DFT results

orthorhombic Y₂Zn₂Al in Cmmm, #65 | r²SCAN | CIE 1976 lightness: 74 | redness (a*): 4 | colour coordinate b*: -3 | chroma C*: 5
tetragonal Sr₄BiAs₂ in I4̄2d, #122 | r2SCAN+rVV10 | CIE 1976 lightness: 58 | redness (a*): -4 | colour coordinate b*: -15 | chroma C*: 16
monoclinic La₅Cu₂Zn₅ in C2/m, #12 | r²SCAN | CIE 1976 lightness: 83 | redness (a*): 0.00 | colour coordinate b*: 8 | chroma C*: 8
tetragonal Ca₄CuZn in P4/mmm, #123 | r²SCAN | CIE 1976 lightness: 88 | redness (a*): -6 | colour coordinate b*: 22 | chroma C*: 22